Computed values

Task: estimate the DFT-r2SCAN result for W2Mo (space group Cmcm, no. 63).
Answer: volume of the conventional unit cell 190.5 Å³ and number of atoms in the cell 12

Task: estimate the optB88-vdW result for indium monosulfide (space group F-43m, no. 216).
Answer: volume of the conventional unit cell 249.0 Å³ and number of atoms in the cell 8

Q: What does MACE-MPA-0 (machine-learned potential) give for MgZn3Se4 (space group Pmm2)?
A: The volume of the conventional unit cell (8 atoms) is 196.6 Å³.

Task: estimate the DFT-PBEsol result for Sc6P3Sb2Bi (space group C2/m, no. 12).
Answer: volume of the conventional unit cell 511.2 Å³, number of formula units Z 2 and volume per atom 21.30 Å³

Task: estimate the DFT (LDA) result for hafnium silicate (space group Cmmm, no. 65).
Answer: volume of the conventional unit cell 118.6 Å³, number of formula units Z 2 and volume per atom 9.886 Å³

Q: What does PBE+D3 give for 2H-tin disulfide (space group P-3m1, no. 164)?
A: The volume of the conventional unit cell (Z = 1) is 69.92 Å³.

Task: estimate the DFT-r2SCAN result for ordered SrIn0.5Ga0.5 (space group P2_1/m, no. 11).
Answer: volume of the conventional unit cell (8 atoms) 266.9 Å³

Q: What does DFT-PBE give for face-centered cubic gold?
A: The volume of the conventional unit cell (4 atoms) is 72.92 Å³.

Q: What does DFT-r2SCAN give for spinel silver tungstate?
A: The volume of the conventional unit cell is 815.9 Å³, the number of atoms in the cell is 56 and the volume per atom is 14.57 Å³.

Q: What does DFT-r2SCAN give for Ca6PtAg5 (space group Cmmm, no. 65)?
A: The volume of the conventional unit cell (24 atoms) is 580.1 Å³.

Q: What does DFT-r2SCAN give for Zr2AuZn (space group Fmmm, no. 69)?
A: The volume of the conventional unit cell (16 atoms) is 302.0 Å³.

Task: estimate the PET-OMat-S (machine-learned potential) result for barium vanadium sulfide (space group P6_3/mmc, no. 194).
Answer: volume of the conventional unit cell (10 atoms) 224.3 Å³